Simulation summary

At the r²SCAN+rVV10 level, Tl2Hg3S4 (20-1) (C2/c, monoclinic) (S-terminated, with Hg and Tl beneath, from the bulk band edges) shows a surface electron affinity of 3.96 eV.

According to r2SCAN, Sr8RhSi2O14 (C2, monoclinic) has an elastic constant (C46) of 1.7 GPa.

At the r2SCAN level, CaB12C2 (Imma, orthorhombic) shows an electrons per atom (filled shells, B 2p) of 2.4, an electrons per atom (filled shells, C 2p) of 3.2 and a band centre from the valence band top (filled shells, C 2p) of -3.56 eV.

At the v2-sregTM level, MgMnPd6 (100) (I4mm, tetragonal) (9.7 Å thick) shows a density of states within about 0.2 eV of the Fermi level of 0.855 states/eV per atom, a spin polarisation near the Fermi level of -2.65 % and a largest spin moment on one atom of 4.094 μB.